According to r2SCANh, iron germanium sulfide (Fe₂GeS₄) (I-4, tetragonal) has a unit cell volume (14 atoms) of 293.0 Å³. According to DFT (PBEsol), Mg₃Y₂Lu₂Co₂ (P2/m, monoclinic) has a cell volume V of 201.6 Å³ and a number of atoms in the cell of 9. According to DFT (PBEsol), AgCu (P4/nmm, tetragonal) has a conventional cell volume of 56.01 Å³, a number of formula units Z of 2 and a volume per atom of 14.00 Å³. At the rev-vdW-DF2 level, CsPN₂ (C2/c, monoclinic) shows a conventional cell volume (Z = 4) of 312.2 Å³.